First-principles data

Q: What does DFT (r2SCAN) give for B4 Mn1 Y1 [Pbam]?
A: The largest sphere-integrated spin magnetisation is 2.22 μ_B and the energy of the most stable non-altermagnetic spin configuration with respect to the most stable altermagnetic one is -1.1 meV per magnetic atom.

Task: estimate the HSE06 with spin–orbit coupling result for S3 Ta1 [P21/m].
Answer: intrinsic σ/τ at 300 K 0.00025 ×10¹⁸ per Ω m s, intrinsic σ/τ at 600 K 0.074 ×10¹⁸ per Ω m s and intrinsic σ/τ at 900 K 0.59 ×10¹⁸ per Ω m s

Task: estimate the r2SCAN+rVV10 result for Ir(001) on LaAlO3(10−10) (rhombohedral perovskite structure) (remark: this method failed a lab check: a work of adhesion's change between two substrates).
Answer: work of separation 1.36 J m⁻², work of adhesion (capped at twice the metal surface energy) 1.36 J m⁻² and Young contact angle θ_Y 128 °

Q: What does DFT (r2SCAN) give for ScHfPt6 [P4/mmm]?
A: The K_0 is 234 GPa.

Q: What does DFT (PBEsol) give for Br5 Cl1 Cs2 Zr1 [I4mm]?
A: The c33 is 17.42 GPa, the c44 is 7.55 GPa, the Poisson's ratio (Voigt–Reuss–Hill average) is 0.269, the longitudinal acoustic velocity (polycrystalline average) is 2.140 km s⁻¹, the polycrystalline transverse sound velocity is 1.203 km s⁻¹ and the Debye temperature derived from elastic moduli is 122.6 K.

Task: estimate the r2SCAN with spin–orbit coupling result for holes in Cl4 Os1 Sc4 [C2/c] (remark: The undoped crystal's own electrons and holes change the coefficient by 10 μV/K or more up to 10¹⁸ per cm³ at 600 K and up to 10²⁰ at 900 K, and the second set's often at heavier doping and lower temperature too. Those values hang on the gap, and on giving electrons and holes the same relaxation time. r2SCAN usually makes a gap too narrow. HSE06 gives these bands a gap of 1.30 eV).
Answer: absolute Seebeck coefficient S(T = 600 K) at doping level N = 1e+18 cm⁻³ 501 μV K⁻¹, absolute Seebeck coefficient S(T = 600 K) at doping level N = 1e+19 cm⁻³ 531 μV K⁻¹, absolute Seebeck coefficient S(T = 600 K) at doping level N = 1e+20 cm⁻³ 338 μV K⁻¹ and absolute Seebeck coefficient S(T = 600 K) at doping level N = 1e+21 cm⁻³ 142 μV K⁻¹

Task: estimate the r2SCAN with spin–orbit coupling result for holes in As1 Cd1 Na1 [Pnma] (remark: The undoped crystal's own electrons and holes change the coefficient by 10 μV/K or more up to 10¹⁹ per cm³ at 300 K, up to 10¹⁹ at 600 K and up to 10²⁰ at 900 K, and the second set's often at heavier doping and lower temperature too. Those values, of which some even have their sign reversed, hang on the gap, and on giving electrons and holes the same relaxation time. r2SCAN can close a real gap. HSE06 gives these bands a gap of 0.14 eV).
Answer: maximum power factor divided by relaxation time at 900 K 36 ×10¹⁰ W/(m K² s)

Q: What does DFT (r2SCAN) give for Pt2 Si1 Y1 [Cmcm]?
A: The volume-normalised absorption cross-section of a small spherical particle in water over 400–700 nm is 12 μm²/μm³ and the volume-normalised absorption cross-section of a small spherical particle in water over 700–1350 nm is 5.5 μm²/μm³.

Task: estimate the HISS result for the (001) surface of ordered SnS0.2Se0.8 [I4/mmm] (t_film = 14.8 Å).
Answer: calculated direct band gap 0.409 eV

Task: estimate the r2SCAN+rVV10 result for the (100) surface of Ge1 Te1 [Pnma].
Answer: surface ionization energy 4.5 eV

Q: What does r2SCAN+rVV10 with HSE06 band edges give for F at the Se position (F_Se) in rock salt PbSe [Fm-3m] (under the most favorable growth conditions for the defect) (remark: further charges may be stable)?
A: The defect formation energy of the +1 charge state for E_F at the valence band edge is 0.27 eV and the defect formation energy of the 0 charge state for E_F at the valence band edge is 0.99 eV.

Task: estimate the DFT (r2SCAN) result for La1 Li1 Ni1 Sn1 [F-43m].
Answer: mean atomic volume 19 Å3/atom

Task: estimate the r2SCAN with HSE06 band edges result for Si at the Al position (Si_Al) in Al1 O4 V1 [P-1] (crystallographic site 2i, (x, y, z) = (0.46, 0.38, 0.71)) (remark: further charges may be stable).
Answer: ZPL position for hole capture by a center of charge 0 3.58 eV

Task: estimate the DFT (r2SCAN) result for Ba2Hg(BO3)2 [C2/m].
Answer: m_h* (∥ b) 0.55 m_e and hole effective mass along the c axis 3.6 m_e

Q: What does DFT (r2SCAN) give for NdMg2 [Fd-3m]?
A: The electric field gradient (EFG) V_zz at neodymium nuclei is 0.00 ×10²¹ V/m², the electric field gradient (EFG) V_zz at magnesium nuclei is 0.74 ×10²¹ V/m², the asymmetry parameter η of the Mg EFG tensor is 0.00, the modulus of the magnesium nuclear quadrupole coupling e²Qq/h is 3.54 MHz and the highest pure quadrupole resonance frequency of magnesium is 1.06 MHz.

Q: What does DFT (r2SCAN) give for Al16 Fe7 Zr6 [Fm-3m]?
A: The electric field gradient (EFG) V_zz at zirconium nuclei is 6.73 ×10²¹ V/m², the asymmetry parameter η of the Zr EFG tensor is 0.00, the modulus of the zirconium nuclear quadrupole coupling e²Qq/h is 28.7 MHz and the highest pure quadrupole resonance frequency of zirconium is 8.60 MHz.